DFT results

[r2SCAN] Heusler CuAuZn2 in Fm-3m: energy above the convex hull = 15 meV per atom, cohesion energy = 2.72 eV/atom, DOS(EF) = 0.23 per eV per atom, Sommerfeld constant without mass enhancement = 2.20 mJ/(mol K²), density ρ = 11.49 g/cc, ΔEf with SOC = -0.169 eV/atom
[r2SCAN] As2 Co1 Rh1 in #11: energy above the convex hull = 69 meV per atom, cohesion energy = 4.33 eV/atom, DOS(EF) = 0.28 per eV per atom, Sommerfeld constant without mass enhancement = 2.64 mJ/(mol K²), density ρ = 8.93 g/cc
[r2SCAN] CrCo2Zn2 in I4/mmm: energy above the convex hull = 133 meV per atom, cohesion energy = 3.11 eV/atom, DOS(EF) = 0.40 per eV per atom, Sommerfeld constant without mass enhancement = 4.75 mJ/(mol K²), density ρ = 8.34 g/cc
[r²SCAN+U] Fe2 O9 Sn1 Sr3 in #164: energy above the convex hull = 38 meV per atom, DOS(EF) = 0.10 per eV per atom, Sommerfeld constant without mass enhancement = 3.5 mJ/(mol K²), density ρ = 5.84 g/cc, ΔEf with SOC = -2.308 eV/atom
[r2SCAN] Ge3 Pt2 Y3 in #63: energy above the convex hull = 0.0 meV per atom, cohesion energy = 5.59 eV/atom, DOS(EF) = 0.24 per eV per atom, Sommerfeld constant without mass enhancement = 4.48 mJ/(mol K²), density ρ = 8.90 g/cc, ΔEf with SOC = -1.165 eV/atom
[r2SCAN] Nb3 Ti6 Zn1 in #11: energy above the convex hull = 59 meV per atom, cohesion energy = 4.88 eV/atom, DOS(EF) = 0.93 per eV per atom, Sommerfeld constant without mass enhancement = 22.0 mJ/(mol K²), density ρ = 6.07 g/cc
[r2SCAN] V2Pd8Pt in C2/m: energy above the convex hull = 54 meV per atom, cohesion energy = 4.56 eV/atom, DOS(EF) = 0.77 per eV per atom, Sommerfeld constant without mass enhancement = 20.0 mJ/(mol K²), density ρ = 11.81 g/cc, ΔEf with SOC = -0.215 eV/atom
[r2SCAN] L12 TmTl3 (remark: 4f levels left out): energy above the convex hull = 0.0 meV per atom, DOS(EF) = 0.47 per eV per atom, Sommerfeld constant without mass enhancement = 4.40 mJ/(mol K²), density ρ = 12.54 g/cc, ΔEf with SOC = -0.266 eV/atom
[r2SCAN] La2Pd3ZnSn4 in P-4m2: energy above the convex hull = 7 meV per atom, cohesion energy = 4.26 eV/atom, DOS(EF) = 0.38 per eV per atom, Sommerfeld constant without mass enhancement = 9.1 mJ/(mol K²), density ρ = 8.29 g/cc, ΔEf with SOC = -0.792 eV/atom
[r2SCAN] Rh1 Y2 in #62: energy above the convex hull = 35 meV per atom, cohesion energy = 5.19 eV/atom, DOS(EF) = 0.93 per eV per atom, Sommerfeld constant without mass enhancement = 6.60 mJ/(mol K²), density ρ = 6.34 g/cc
[r2SCAN] Hf1 Ta1 Ti4 in #12: energy above the convex hull = 99 meV per atom, cohesion energy = 5.42 eV/atom, DOS(EF) = 1.28 per eV per atom, Sommerfeld constant without mass enhancement = 18.18 mJ/(mol K²), density ρ = 8.23 g/cc, ΔEf with SOC = 0.082 eV/atom
[r2SCAN] Ba6 In1 Mg5 in #71: energy above the convex hull = 40 meV per atom, cohesion energy = 2.07 eV/atom, DOS(EF) = 0.77 per eV per atom, Sommerfeld constant without mass enhancement = 21.8 mJ/(mol K²), density ρ = 3.56 g/cc
[r²SCAN+rVV10] Pu1 Te2 Y1 in #166: energy above the convex hull = 0.0 meV per atom, cohesion energy = 4.80 eV/atom, DOS(EF) = 0.64 per eV per atom, Sommerfeld constant without mass enhancement = 6.00 mJ/(mol K²), density ρ = 8.12 g/cc, ΔEf with SOC = -1.477 eV/atom
[r2SCAN] In1 Pd2 Ta1 in #123: energy above the convex hull = 105 meV per atom, cohesion energy = 5.01 eV/atom, DOS(EF) = 0.63 per eV per atom, Sommerfeld constant without mass enhancement = 5.96 mJ/(mol K²), density ρ = 12.62 g/cc, ΔEf with SOC = -0.366 eV/atom
[r2SCAN] PuB4 in P4/mbm: energy above the convex hull = 0.0 meV per atom, cohesion energy = 6.21 eV/atom, DOS(EF) = 0.30 per eV per atom, Sommerfeld constant without mass enhancement = 3.50 mJ/(mol K²), density ρ = 9.33 g/cc, ΔEf with SOC = -0.606 eV/atom; vs lab value: density 9.36 g/cm³ (tetragonal, theoretical density)
[r2SCAN] C7 Re2 Sc5 in #65: energy above the convex hull = 0.0 meV per atom, cohesion energy = 6.93 eV/atom, DOS(EF) = 0.18 per eV per atom, Sommerfeld constant without mass enhancement = 5.9 mJ/(mol K²), density ρ = 6.63 g/cc, ΔEf with SOC = -0.603 eV/atom
[r2SCAN] Sc7 Zr2 in #162: energy above the convex hull = 70 meV per atom, cohesion energy = 4.33 eV/atom, DOS(EF) = 1.16 per eV per atom, Sommerfeld constant without mass enhancement = 24.57 mJ/(mol K²), density ρ = 3.75 g/cc
[r2SCAN] ordered Zr1.5Ti0.5As in #71: energy above the convex hull = 20 meV per atom, cohesion energy = 5.64 eV/atom, DOS(EF) = 0.39 per eV per atom, Sommerfeld constant without mass enhancement = 2.76 mJ/(mol K²), density ρ = 6.95 g/cc
[r2SCAN] NbSb2 (niobium diantimonide) in #12: energy above the convex hull = 0.0 meV per atom, cohesion energy = 4.16 eV/atom, DOS(EF) = 0.12 per eV per atom, Sommerfeld constant without mass enhancement = 0.84 mJ/(mol K²), density ρ = 8.13 g/cc, ΔEf with SOC = -0.319 eV/atom; vs lab value: density 8.22 g/cm³ (monoclinic)
[r2SCAN] Ca2 Pd3 Rh1 Sb4 in #115: energy above the convex hull = 79 meV per atom, cohesion energy = 3.94 eV/atom, DOS(EF) = 0.54 per eV per atom, Sommerfeld constant without mass enhancement = 12.6 mJ/(mol K²), density ρ = 7.34 g/cc, ΔEf with SOC = -0.722 eV/atom
[r²SCAN+U] Ba2 Bi1 Cu4 O8 in #65: energy above the convex hull = 59 meV per atom, DOS(EF) = 0.16 per eV per atom, Sommerfeld constant without mass enhancement = 5.5 mJ/(mol K²), density ρ = 6.91 g/cc, ΔEf with SOC = -1.437 eV/atom
[r²SCAN+rVV10] Fr3 Sb1 in #194: energy above the convex hull = 12 meV per atom, DOS(EF) = 0.07 per eV per atom, Sommerfeld constant without mass enhancement = 0.68 mJ/(mol K²), density ρ = 5.75 g/cc, ΔEf with SOC = -0.491 eV/atom
[r2SCAN] ScPdAgAu in I-4m2: energy above the convex hull = 62 meV per atom, cohesion energy = 4.23 eV/atom, DOS(EF) = 0.39 per eV per atom, Sommerfeld constant without mass enhancement = 3.72 mJ/(mol K²), density ρ = 11.14 g/cc, ΔEf with SOC = -0.631 eV/atom
[r2SCAN] As2 Hf3 Sb2 Zr1 in #156: energy above the convex hull = 0.0 meV per atom, cohesion energy = 5.43 eV/atom, DOS(EF) = 0.25 per eV per atom, Sommerfeld constant without mass enhancement = 4.72 mJ/(mol K²), density ρ = 9.69 g/cc, ΔEf with SOC = -0.978 eV/atom